First-principles data

According to DFT-r2SCAN, rutile chromium(IV) oxide in #136 has a conventional cell volume (Z = 2) of 56.46 Å³.

According to MACE-MPA-0 (machine-learned potential), β-antimony dioxide has a conventional cell volume of 332.1 Å³ and a number of atoms in the cell of 24.

At the DFT-r2SCAN level, Ti3HgN in Cmcm shows a conventional cell volume (20 atoms) of 294.0 Å³.

According to DFT-PBEsol, PdZnF6 in #148 has a conventional cell volume (hexagonal axes, Z = 3) of 294.2 Å³.

According to HSE06+D3(BJ), Al2Se2S in Cm has a conventional cell volume of 415.7 Å³ and a number of formula units Z of 4.

At the vdW-DF2 level, KBeSb in #187 shows a conventional cell volume of 87.67 Å³ and a number of formula units Z of 1.

At the PET-OMat-S (machine-learned potential) level, TiNb3C4 in #25 shows a conventional cell volume of 99.27 Å³, a number of formula units Z of 1 and a volume per atom of 12.41 Å³.

At the MS1 level, CaTaGe in #129 shows a conventional cell volume (6 atoms) of 131.8 Å³.

According to DFT-r2SCAN, Al3AsSb2 in #44 has a conventional cell volume of 326.0 Å³, a number of atoms in the cell of 12 and a volume per atom of 27.17 Å³.

At the r2SCAN+D4 level, KNaTe in #189 shows a conventional cell volume of 303.1 Å³ and a number of atoms in the cell of 9.

At the DFT-PBEsol level, Hf3Si in I4/mmm shows a conventional cell volume (Z = 2) of 152.5 Å³ and a volume per atom of 19.06 Å³.

At the DFT-PBEsol level, Mo2Co3Ni3 in Pmmm shows a conventional cell volume of 90.43 Å³ and a number of atoms in the cell of 8.

At the r2SCAN+rVV10 level, KAlS2 in #82 shows a conventional cell volume (Z = 10) of 974.0 Å³ and a volume per atom of 24.35 Å³.

According to DFT-HSE06, Heusler YCu2In in Fm-3m has a conventional cell volume (16 atoms) of 292.5 Å³.

At the DFT-PBEsol level, In2Ga5As7 in #160 shows a conventional cell volume (hexagonal axes, Z = 3) of 1019 Å³.

According to r2SCAN+rVV10, PtTaBr6 in #12 has a conventional cell volume of 466.1 Å³, a number of atoms in the cell of 16 and a volume per atom of 29.13 Å³.